Within DFT (r2SCAN), orthorhombic BaGeO2(SO4) in Cmcm is found to have a cell volume V of 499.3 Å³ and a number of atoms in the cell of 36.
trigonal Rb2LiMnH6 in P-3m1 was studied in DFT-PBEsol, where its cell volume V equals 144.0 Å³, its number of atoms in the cell equals 10 and its volume per atom equals 14.40 Å³.
trigonal HgZnSe2 in P3m1 was studied in DFT-PBEsol, where its cell volume V equals 306.1 Å³, its number of atoms in the cell equals 12 and its volume per atom equals 25.51 Å³.
rhombohedral ZrTeClI in R3m was studied in r2SCAN+rVV10+SOC, where its volume of the unit cell (hexagonal axes, Z = 3) equals 366.6 Å³.
trigonal RbCrMo2O8 in P-3 was studied in DFT (r2SCAN), where its unit-cell volume equals 201.6 Å³, its number of atoms in the cell equals 12 and its volume per atom equals 16.80 Å³.
orthorhombic Hf2CN in Pmma was studied in PET-OMat-S (machine-learned potential), where its cell volume equals 97.08 Å³ and its number of formula units Z equals 2.
Within DFT (r2SCAN), cubic Al4N3P in P-43m is found to have a unit-cell volume (Z = 1) of 100.5 Å³ and a volume per atom of 12.57 Å³.
Within vdW-DF-C09, tetragonal ScAlN2 in P4/mmm is found to have a unit cell volume (4 atoms) of 40.07 Å³.